First-principles data

Li4Co3OF11 in P1 by r²SCAN+U → mean Bader effective charge QB of Li 0.92 e, mean Bader effective charge QB of Co 1.94 e, mean Bader effective charge QB of O -1.03 e, mean Bader effective charge QB of F -0.77 e
ordered Sn0.5Si0.5Se2 in P-42c, holes by r²SCAN+SOC (remark: The undoped crystal's own electrons and holes change the coefficient by 10 μV/K or more up to 10¹⁸ per cm³ at 600 K and up to 10¹⁹ at 900 K, and the second set's often at heavier doping and lower temperature too. Those values, of which some even have their sign reversed, hang on the gap, and on giving electrons and holes the same relaxation time. r2SCAN usually makes a gap too narrow. HSE06 gives these bands a gap of 1.22 eV) → peak τ-scaled power factor σS²/τ at 300 K 14 ×10¹⁰ W/(m K² s), peak τ-scaled power factor σS²/τ at 600 K 21 ×10¹⁰ W/(m K² s), peak τ-scaled power factor σS²/τ at 900 K 24 ×10¹⁰ W/(m K² s)
Mn3FeCo4 in I4/mmm by MACE-MPA-0 (machine-learned potential) → bulk elastic modulus 98 GPa
C2/m CuAl(001) on I4/mmm NbGa3(001) by r²SCAN+rVV10 → work of separation (WoS) 2.48 J/m2, minimum interfacial distance 2.32 Å, contact potential difference Φ(film) − Φ(substrate) 0.05 eV
Ta2O5 in Cmmm, Fe substituting for Ta, 1 in 8 by CAM-B3LYP (remark: doubtful: the cell isn't fully relaxed) → calculated width of the largest electronic gap close to EF 4.540 eV, calculated E_LUMO − E_HOMO 4.540 eV, M_tot per cell 3 μB, maximum local spin moment 2.264 μB; vs observed: undoped Ta2O5 (phase not stated): band gap = 3.9 eV
FrHS3 in P21 by r²SCAN+rVV10 → H 1s electron count per atom (filled states) 0.6, centroid of the occupied H 1s PDOS (E_VBM = 0) -6.33 eV, S 3p electron count per atom (filled states) 4.4, centroid of the occupied S 3p PDOS (E_VBM = 0) -3.31 eV
Ge2Si5H2 in Cm by r²SCAN+D4 → modulus of elasticity in shear 20 GPa, Young's modulus of elasticity 46 GPa
Ga3AsSe3 in Cm by r²SCAN+rVV10 shifted to the HSE06 gap → calculated absorption threshold measured from the band-gap energy 0.69 eV, direct absorption onset at α = 10 μm⁻¹ 2.97 eV, direct-transition absorption coefficient α(589 nm) 1.8 per μm, η_max of an ideal 0.5 μm thick solar cell (direct transitions only) 20.5 %
Sc6AlSn2 in P-62m by DFT (r2SCAN) → absorptive part of the interband relative permittivity at 0.5 eV 27, absorptive part of the interband relative permittivity at 0.75 eV 19, absorptive part of the interband relative permittivity at 1 eV 13, absorptive part of the interband relative permittivity at 1.25 eV 21, absorptive part of the interband relative permittivity at 1.5 eV 27, absorptive part of the interband relative permittivity at 2 eV 17
RbPO3 in Pnma by DFT (r2SCAN) (remark: has imaginary modes; without LO-TO splitting) → highest-frequency Γ mode without LO–TO splitting 1263 cm-1
Sc4Zn3Ge in R-3m by DFT (r2SCAN) → E_f -0.5 eV/atom
Ga4Al3P4As3 in R3m by DFT (PBEsol) (remark: doubtful) → me* 0.14 mₑ